First-principles data

| crystal | symmetry | method | result |
|---|---|---|---|
| Cr4Al2SiC | P-6m2 | MACE-MPA-0 (machine-learned potential) | unit-cell volume 192.6 Å³; number of atoms in the cell 16 |
| GeS2Br6F6 | Pa-3 | r2SCAN+D4 | unit-cell volume (60 atoms) 1687 Å³ |
| Ru2CoAgAl4 | R-3m | LDA | unit-cell volume (hexagonal axes) 310.7 Å³; number of formula units Z 3 |
| ZrCo2Zn | Fm-3m | TM | unit-cell volume 212.2 Å³; number of atoms in the cell 16; volume per atom 13.26 Å³ |
| Li3FeNbO5 | P-1 | r2SCAN+U | unit-cell volume (Z = 2) 190.8 Å³ |
| Ag6Au7 | R-3m | r2SCAN | unit-cell volume (hexagonal axes, 39 atoms) 725.0 Å³ |
| PbMg4O5 | I4/m | HSE06 | unit-cell volume 226.4 Å³; number of formula units Z 2 |
| Mg2SeTe | R3m | PET-OMat-S (machine-learned potential) | unit-cell volume (hexagonal axes) 367.2 Å³; number of formula units Z 3 |
| PtPdSi4 | R-3m | r2SCAN | unit-cell volume (hexagonal axes) 287.9 Å³; number of formula units Z 3 |
| HgBe6Te7 | I-4m2 | r2SCAN | unit-cell volume (28 atoms) 680.7 Å³ |
| wurtzite InN | P63mc | PET-OMat-S (machine-learned potential) | unit-cell volume (Z = 2) 64.35 Å³ |
| Mg3TiRh4 | P4/mmm | LDA | unit-cell volume (Z = 1) 112.4 Å³ |
| Sn3C5 | P-43m | r2SCAN | unit-cell volume 103.8 Å³; number of formula units Z 1 |
| BaHf4S8 | R-3m | r2SCAN | unit-cell volume (hexagonal axes, 39 atoms) 1034 Å³ |
| Sc2AlIn3N6 | P1 | PBE | unit-cell volume (Z = 1) 174.6 Å³; volume per atom 14.55 Å³ |
| Ta2W2Mo | I4mm | LDA | unit-cell volume 159.9 Å³; number of atoms in the cell 10; volume per atom 15.99 Å³ |
| HfZr4Ti3Si8 | Pm | PET-MAD-S 1.6 (machine-learned potential) | unit-cell volume 264.8 Å³; number of formula units Z 1; volume per atom 16.55 Å³ |
| HfV8W3 | P3m1 | PBEsol | unit-cell volume (Z = 1) 171.1 Å³ |
| Sc5Ge4 | Pnma | PBEsol | unit-cell volume (36 atoms) 688.0 Å³ |
| bcc Fe | Im-3m | EAM (force field) | unit-cell volume 23.55 Å³; number of atoms in the cell 2; volume per atom 11.78 Å³ |
| GdZrO4 | C2/m | r2SCAN | unit-cell volume (24 atoms) 305.5 Å³ |
| BaLu2O4 | Cmcm | PBEsol | unit-cell volume (Z = 4) 412.0 Å³ |
| NiGe | P63/mmc | MACE-MPA-0 (machine-learned potential) | unit-cell volume 57.14 Å³; number of atoms in the cell 4; volume per atom 14.29 Å³ |
| ReMnRh2 | P4/mmm | r2SCAN | unit-cell volume 56.08 Å³; number of atoms in the cell 4 |